Computed values

- CaFeV(P2O7)2 (space group P1): r2SCAN+U Curie Weiss temperature -10 K
- CaLaMnRuO6 (space group Pc): r2SCAN Curie Weiss temperature -526 K, exchange stiffness 3.5 pJ/m
- FeAl2B2 (space group P4/mbm): r2SCAN Curie Weiss temperature 81 K
- Ba3Ti4O9 (space group C2): r2SCAN+U Curie Weiss temperature 48 K
- RbKHgF6 (space group P3m1): r2SCAN Curie Weiss temperature -53 K
- ordered Rb1.5Na0.5OsO4 (space group P-3m1): r2SCAN Curie Weiss temperature -32 K
- Ti8WBi2 (space group C2/m): r2SCAN (remark: With all its spins parallel, the crystal lies 16 meV per spin above this order in r2SCAN, which is far less than in the model. So its spins don't follow the model, and none of these values can be relied on) Curie Weiss temperature -118 K
- Ba2Ir3SbO12 (space group C2): r2SCAN Curie Weiss temperature -565 K
- TiTaVO6 (space group P4_2nm): r2SCAN+U Curie Weiss temperature -8.7 K
- ZrTiCo (space group Imma): r2SCAN Curie Weiss temperature -23 K
- Ca4GeBi (space group C2/c): r2SCAN Curie Weiss temperature 15 K
- Mn3(PO4)2 (space group P2_1/c): r2SCAN+U Curie Weiss temperature -45 K
- CuTcCl6 (space group C2/m): r2SCAN+U+rVV10 Curie Weiss temperature -47 K
- Mg2MnTaO6 (space group P1): r2SCAN+U Curie Weiss temperature 9.1 K
- Ca2TaMoO6 (space group P21/c): r2SCAN+U Curie Weiss temperature -92 K
- NbCo4Zn (space group F-43m): r2SCAN Curie Weiss temperature 1220 K
- Ni2PaRuO8 (space group Cmmm): r2SCAN Curie Weiss temperature -76 K
- Ca6Cr2N6H (space group R-3): r2SCAN Curie Weiss temperature -528 K
- FeP2O7 (space group P21): r2SCAN+U Curie Weiss temperature -347 K